Formula; Space group; Method; Result
C12H4I4O2S4; No. 2; LDA; unit cell volume (Z = 1) 383.7 Å³
LaZrPO6; P312; r2SCAN+D3(BJ)-ATM; "unit cell volume 114.2 Å³; number of formula units Z 1; volume per atom 12.69 Å³"
thiospinel ZnCr2S4; -; LDA; "unit cell volume (56 atoms) 921.2 Å³; volume per atom 16.45 Å³"
cubic perovskite SrTiO3; -; PBE; "unit cell volume 61.00 Å³; number of atoms in the cell 5"
Na2BiNpO6; No. 14; r²SCAN; unit cell volume (20 atoms) 281.6 Å³
Ba2LaGaSe5; No. 36; r2SCAN+rVV10; "unit cell volume (Z = 4) 1092 Å³; volume per atom 30.34 Å³"
Ba2ZrSnO6; No. 225; HSE06; "unit cell volume 573.6 Å³; number of formula units Z 4"
TiW3(PO4)6; No. 1; r2SCAN+U; unit cell volume (34 atoms) 469.2 Å³
LiVIrGa; F-43m; r²SCAN; "unit cell volume (16 atoms) 210.1 Å³; volume per atom 13.13 Å³"
BaAu2AgZn2; No. 164; PBEsol+D3; unit cell volume (Z = 1) 125.4 Å³
Ni2SiO4; Fd-3m; PBEsol; unit cell volume (Z = 8) 516.1 Å³
Be3SeS2; No. 9; HSE06; "unit cell volume 363.8 Å³; number of formula units Z 4"
AgAlO2; No. 194; r²SCAN; "unit cell volume 88.08 Å³; number of formula units Z 2; volume per atom 11.01 Å³"
Mg4GaSn; No. 123; rMS-RPBEl; "unit cell volume 149.4 Å³; number of formula units Z 1"
W3NbS6Te2; Imm2; HSE06+D3(BJ); unit cell volume (24 atoms) 447.4 Å³
ScSe5; No. 63; r2SCAN+rVV10; "unit cell volume 617.0 Å³; number of atoms in the cell 24"
Ba2ZnTeF4; No. 38; r²SCAN; "unit cell volume 324.3 Å³; number of atoms in the cell 16"
Cu2MnGaTe4; I-42m; r2SCAN+rVV10; "unit cell volume 433.4 Å³; number of atoms in the cell 16"
GeAs2Se4; No. 166; rev-vdW-DF2; "unit cell volume (hexagonal axes) 479.9 Å³; number of formula units Z 3"
Zr4AuAg; P4/mmm; PET-OMat-S (machine-learned potential); unit cell volume (Z = 1) 128.4 Å³
TaNb2MoIr2Pt6; No. 25; r²SCAN; "unit cell volume 185.4 Å³; number of formula units Z 1"
Mo2Ru3; I4/mmm; PET-OMat-S (machine-learned potential); "unit cell volume (Z = 2) 150.1 Å³; volume per atom 15.01 Å³"
YZnSbO; No. 129; r²SCAN; unit cell volume (Z = 2) 156.3 Å³
Sr3V5S11; C2/c; r²SCAN; "unit cell volume 3090 Å³; number of atoms in the cell 152"